Simulation summary

| Compound | Symmetry | Theory | Result |
|---|---|---|---|
| ErFe2B2 | I4/mmm | r2SCAN meta-GGA | mean Bader effective charge QB of Er 1.63 e; mean Bader effective charge QB of Fe 0.13 e; mean Bader effective charge QB of B -0.94 e |
| MnPd₆Cu | P4/mmm, no. 123 | r2SCAN meta-GGA | mean Bader effective charge QB of Mn 0.99 e; mean Bader effective charge QB of Pd -0.22 e; mean Bader effective charge QB of Cu 0.31 e |